Calculated properties

formula  space group  theory  remark  result
Fe2Au5Si  Pbam  r²SCAN  not the ground state  cell volume V (Z = 2) 257.8 Å³
Sn2TaZrSe8  P2/m, monoclinic  rev-vdW-DF2  -  cell volume V (Z = 1) 307.3 Å³
Fe2BaGeSe6  P4/ncc, tetragonal  r²SCAN  -  cell volume V (Z = 4) 1189 Å³
Tl2Zn3F8  R-3m  r2SCAN+rVV10  -  cell volume V (hexagonal axes, Z = 3) 626.0 Å³; volume per atom 16.05 Å³
AlAsGeSe  P3m1  optB88-vdW  -  cell volume V (Z = 1) 101.7 Å³; volume per atom 25.43 Å³
K2NiF4-type MnSr2O4  -  r2SCAN+U  -  cell volume V 179.3 Å³; number of atoms in the cell 14
Ag4NiSc5  P4/mmm, tetragonal  r²SCAN  -  cell volume V (10 atoms) 190.1 Å³
GaCoFeV  P4/nmm, tetragonal  MACE-MPA-0 (machine-learned potential)  -  cell volume V (Z = 2) 94.57 Å³
W3O5S4  Amm2, orthorhombic  rev-vdW-DF2  -  cell volume V (Z = 2) 501.5 Å³
TiGa2O4Se  I222, orthorhombic  r2SCAN+U+rVV10  -  cell volume V (Z = 8) 851.8 Å³; volume per atom 13.31 Å³
NbW3Rh4Ni8  I4/mmm  MACE-MPA-0 (machine-learned potential)  -  cell volume V 416.8 Å³; number of formula units Z 2
Co2TiZrSb2  P-4m2, tetragonal  r²SCAN  -  cell volume V 106.2 Å³; number of formula units Z 1
Cu4Si5S8  I-4, tetragonal  HSE06  -  cell volume V (34 atoms) 900.3 Å³; volume per atom 26.48 Å³
BaIrGa2  P63/mmc  PBEsol  -  cell volume V 183.9 Å³; number of atoms in the cell 8
Cd5MgO6  P31m, trigonal  MACE-MPA-0 (machine-learned potential)  -  cell volume V 193.4 Å³; number of atoms in the cell 12
Ni2Pt2CoSi4  P3m1, trigonal  LDA  -  cell volume V 120.8 Å³; number of formula units Z 1; volume per atom 13.42 Å³